Ca3AsP (Pnma, #62) / r2SCAN / magnetic moment per formula unit: 0.00 μB
Ti2WAl2C4 (R-3m) / r2SCAN / magnetic moment: 0.00 μB per formula unit
AgTi2NbS6 (R-3, #148) / r2SCAN+rVV10 / net magnetic moment: 0.00 μB/formula unit
Ba2CaWO6 (I4/m, #87) / r2SCAN+U / magnetic moment per formula unit: 0.00 μB
TlIrS2 (P63/mmc, #194) / r2SCAN+rVV10 / net magnetic moment per formula unit: 0.00 μB
Hf3Ti5Al (P-62c, #190) / r2SCAN / net moment per formula unit: 1.36 μB
RaAcAu3Pb (P3m1, #156) / PBEsol / net moment: 0.00 μB/formula unit
Ba3Ga4 (Immm) / r2SCAN / magnetic moment: 0.30 μB per formula unit